Simulation summary

DFT-PBEsol gives GaAl3N4 (P3m1) a unit cell volume (8 atoms) of 85.52 Å³ and a volume per atom of 10.69 Å³.

PET-MAD-S 1.6 (machine-learned potential) predicts that In2GaP2As (Imm2) has a volume of the unit cell of 296.3 Å³, a number of atoms in the cell of 12 and a volume per atom of 24.69 Å³.

AM05 predicts that CuAlO2 (P3m1) has a volume of the conventional unit cell of 43.89 Å³ and a number of formula units Z of 1.

SevenNet-l3i5 (machine-learned potential) gives Ru2GeSi (Fm-3m) a volume of the conventional unit cell (16 atoms) of 213.0 Å³.